First-principles data

compound  symmetry  system  theory  remark  result
inverse perovskite LiSrH3  Pm-3m  -  PBEsol  -  total magnetic moment per atom 0.0 μB per atom
rhombohedral YFe2Co  R-3m, No. 166  -  r²SCAN  -  density ρ 6.96 g/cc; energy relative to the most stable decomposition products 56 meV/atom; cohesive energy 4.61 eV atom⁻¹; DOS at EF 0.46 per eV per atom
cubic Dy3Mg13  Im-3m, No. 229  -  PBE  4f levels left out  computed band-gap energy 0.0 eV
tetragonal FeGaGe  P4/nmm, No. 129  double counting: fixed, kelvin: 600  PBEsol+DMFT at 600 K with a fixed double counting, paramagnetic  -  PM-state E_gap (DMFT) 0.0 eV; DMFT mass enhancement 1.5; Sommerfeld parameter γ per f.u. in dynamical mean-field theory (DMFT) 6.0 mJ/(mol K²); largest dynamically screened local magnetic moment along a single axis in the paramagnetic phase (DMFT) 0.4 μB; largest DMFT instantaneous local moment m_inst along the spin quantisation axis 1.77 μB